Simulation summary

Compound, Space group, System, Functional, Remark, E − E(I-4 ordering) [meV per atom]
LiAgIn₂Se₄, "Aem2, No. 39", -, sX-LDA, doubtful: it includes the strain energy of another functional's geometry, 44.95
AgZnNbO₄, "C2, No. 5", C2 ordering, DFT (r2SCAN), -, -1.584